Simulation summary

Within PBE+U, rhombohedral Cr₄O₈Pb (R3̄m) (remark: another spin order may be lower) is found to have a total magnetization per formula unit of 10.00 μ_B.

orthorhombic O₄Sr (Immm) was studied in r2SCAN, where its total spin moment equals 0.00 μB/formula unit.

monoclinic CuMgO₇P₂ (P2₁/c) was studied in r2SCAN, where its magnetic moment equals 0.00 μB per formula unit.

Within r2SCAN+rVV10, tetragonal Cd₇Cl₂S₈Zn₂ (P4̄m2) is found to have a magnetic moment of 0.00 μB/formula unit.

triclinic O₆Sb₂Sr₃ (P1̄) was studied in r2SCAN, where its total spin moment per formula unit equals 0.00 μB.

Within r2SCAN+rVV10, monoclinic O₅SbTa (Cc) is found to have a magnetic moment of 0.00 μB per formula unit.

Zr3N4 (R-3m) was studied in PBEsol, where its net moment per formula unit equals 0.00 μB.

hexagonal Sc₂Zn₆Zr (P6/mmm) was studied in r2SCAN, where its net magnetic moment equals 0.93 μB/formula unit.

trigonal AgCoCu (P3m1) was studied in PBE, where its magnetic moment per formula unit equals 0.00 μB.

TlInO2Cl2 (Pmm2) was studied in r2SCAN+rVV10, where its total spin moment equals 0.00 μB/formula unit.

tetragonal AuNiPt₈ (P4/m) was studied in LDA (remark: doubtful; another spin order may be lower), where its net magnetic moment equals 0.84 μB/formula unit.

Within r2SCAN+rVV10, monoclinic Ba₂CdCl₆ (P2₁/c) is found to have a total magnetic moment per formula unit of 0.00 μB.

Sr2PbMnO6 (P-3m1) was studied in mBJ (remark: not the ground state), where its net moment equals 3.0 μB/formula unit.

LiUSb2S6 (P21/c) was studied in r2SCAN+rVV10, where its magnetic moment equals 0.00 μB per formula unit.

Within r2SCAN, orthorhombic Ag₂BaSe₄Sn (Ama2) is found to have a total magnetization per formula unit of 0.00 μ_B.

orthorhombic Co₂Cu₂NiTa (Imm2) was studied in r2SCAN (remark: another spin order may be lower), where its total magnetic moment per formula unit equals 2.44 μB.

hexagonal BaK₂Pb (P6₃/mmc) was studied in r2SCAN+rVV10, where its total magnetic moment equals 0.00 μB/formula unit.

Within r2SCAN, orthorhombic AuScZr (Cmcm) is found to have a total spin moment per formula unit of 0.00 μB.

Within r2SCAN, orthorhombic Bi₂CsNa₂Y (Pmc2₁) is found to have a net magnetic moment of 0.00 μB per formula unit.

Within r2SCAN, hexagonal Cr₂Ge (P6̄2m) is found to have a net moment per formula unit of 0.15 μB.

tetragonal Ba₂InKTe₄ (I4̄2m) was studied in PBE, where its net moment per formula unit equals 0.00 μB.

rhombohedral Ge₂MnSe₄ (R3̄m) was studied in r2SCAN, where its net magnetic moment equals 0.00 μB per formula unit.

Within r2SCAN, tetragonal BaO₆PbRu₂ (I4̄2m) (remark: another spin order may be lower) is found to have a magnetic moment per formula unit of 4.02 μB.

Within r2SCAN, monoclinic LaNbO₆Re (C2/m) is found to have a net magnetic moment of 0.00 μB per formula unit.